[r2SCAN] Y3Al (space group Immm, orthorhombic): Y–Al nearest-neighbor distance = 3.09 Å
[r²SCAN+rVV10] Y2CuTe (space group Cmcm): shear modulus = 34.1 GPa, E-modulus = 87.8 GPa, Poisson's ratio = 0.29, calculated density = 6.08 g/cm3, K = 68.4 GPa, A^U = 0.90
[r2SCAN] V6Mn5Ir (space group Immm, orthorhombic): magnetic polarization J = 0.086 T, spin polarization of the density of states at the Fermi level = 11 %
[PBEsol] SrCuAsF (space group P4/nmm, tetragonal), sheared by +1.12% between the [100] and [001] axes: near-Fermi-level density of states (DOS, window half-width ≈ 0.2 eV) = 0.364 states/eV per atom, strain energy Es = 0.284 meV/atom, shear stress = 0.463 GPa
[r²SCAN + spin-orbit coupling] BaCa3Si10O6N12 (space group P1, triclinic), holes in the valence band: thermopower at 300 K for a doping level of 1e+18 cm⁻³ = 607 μV/K, thermopower at 300 K for a doping level of 1e+19 cm⁻³ = 408 μV/K, thermopower at 300 K for a doping level of 1e+20 cm⁻³ = 212 μV/K, thermopower at 300 K for a doping level of 1e+21 cm⁻³ = 57 μV/K
[r²SCAN+rVV10] Bi2Se3 (space group C2/c), (001) surface: valence band maximum below the vacuum level = 5.95 eV
[r²SCAN+D3(BJ)-ATM] SiCN2 (space group Pmn21), +1% biaxial strain in the (001) plane: relative permittivity εr (electronic contribution, averaged over directions) = 5.130, directionally averaged long-wavelength refractive index = 2.265
[r²SCAN+rVV10 with HSE06 band edges] I4/mmm TiAl3(001) on Fm-3m Tl2PtCl6(110) (remark: this method failed a lab check: a barrier's change between two metals on one substrate): Schottky barrier height for electrons = 0.266 eV, Schottky barrier height for holes = 2.29 eV
[r2SCAN] NiIr3 (space group P4/mmm, tetragonal): R(450 nm) = 73 %, R(550 nm) = 76 %, R(633 nm) = 75 %, R(650 nm) = 76 %
[HSE06] Li4Sr2CaAs4 (space group Immm, orthorhombic): calculated band gap = 0.28 eV
[vdW-DF] TiPt2S2Se4 (space group Cm, monoclinic), sheared by +1.5% between the [100] and [010] axes: calculated direct gap Eg,dir = 0.624 eV
[r²SCAN+rVV10] Mo(110) deposited on Al-terminated LiAlO2(101) (γ-LiAlO2 structure): metal–substrate distance = 1.87 Å
[r²SCAN with HSE06 band edges] yttrium metaborate (space group Ibam, orthorhombic), vacant Y site (remark: further charges may be stable): zero-phonon line energy E_ZPL for capture of an electron by the defect with charge -2 = 4.09 eV, relaxation energy for electron capture in charge state -2 = 1.78 eV, mean phonon energy of the q → q − 1 electron-capture transition with q = -2 = 101 meV, classical barrier height Eb for radiationless electron capture at defect charge -2 = 0.75 eV, luminescence peak if a centre of charge -2 captures an electron radiatively = 2.31 eV, emission linewidth at 300 K for electron capture by the -2 charge state = 1.02 eV
[r2SCAN] MgCoPI (space group Pmm2, orthorhombic): near-Fermi-level density of states (DOS, window half-width ≈ 0.2 eV) = 0.266 states/eV per atom, average Fermi velocity = 4.073 10⁵ m/s, spin polarization ratio near the Fermi energy = -50.86 %, maximum spin magnetic moment on a single atom = 2.101 μB
[r²SCAN + spin-orbit coupling] Fe4Ni7Cu (space group P-1, triclinic): magnetocrystalline anisotropy K = 0.19 MJ/m³, MCA energy = 0.014 meV per magnetic atom, anisotropy field Ba = 0.33 T, magnetic hardness parameter κ = 0.34, theoretical (BH)_max = 296 kJ/m³, net spin magnetization = 1.46 T
[r²SCAN+rVV10] Ag5SbS4(1 1 0) surface (space group Cc, monoclinic): γ_surf = 0.59 J/m^2
[r²SCAN+rVV10 shifted to the HSE06 gap] C10H10Cd2N4O10 (space group P21/c, monoclinic): index of refraction for b-polarized light (589 nm) = 1.61, refractive index at 589 nm in a direction 16° from the a axis = 1.78, index of refraction at 589 nm for light polarized 22° from the c-axis = 1.88
[PBEsol+DMFT] β-chromium heminitride (space group P-31m, trigonal), Fe substitutional on Cr, 5.56% Fe doping: largest screened d-shell local moment in the paramagnetic phase = 1.068 μB, max. instantaneous d moment = 2.125 μB
[r²SCAN+U] RbLaPuCl6 (space group P-31c, trigonal): magnitude of ms(Pu) with SOC = 5.25 μB, net spin magnetic moment including spin–orbit interaction = 5.86 μB per formula unit
[r2SCAN] Ti2Ir2GaAl (space group P-6m2, hexagonal): resistivity–mean free path product along the worst axis = 16.5 ×10⁻¹⁶ Ω m²
[r2SCAN] YOsGeSi (space group P21/m, monoclinic): unscreened Drude plasma frequency ħω_p = 3.64 eV, minimum unscreened plasma energy over polarizations = 2.52 eV, lowest plasmon energy ħω_pl = 18.36 eV, total solar absorptance of an opaque surface = 55 %, luminous transmittance T_lum for a 10 nm thin film = 32 %, bandwidth of hyperbolic dispersion = 0.00 eV
[vdW-DF-C09] Sc3ZnO (space group Pm-3m, cubic): lowest optical phonon frequency at Γ (imaginary shown as negative) = 161.2 cm-1
[r²SCAN+U] Cs2KNiF6 (space group I4/mmm): local magnetic moment on Ni = 0.90 μB
[r2SCAN] YAsTe (space group Pnma, orthorhombic): calculated density = 6.33 g/cm3, ΔE vs. competing phases = -13 meV/atom, cohesive energy = 4.45 eV atom⁻¹